Calculated properties

At the PBEsol level, Ag3Te(11-20) surface in P63/mmc (9.2 Å thick film) shows a calculated band gap of 0.00 eV.
At the HSE06 level, ZrHgCu2S2Te2 in C2 (-1.5% uniaxial strain parallel to [001]) shows a calculated band gap of 1.02 eV.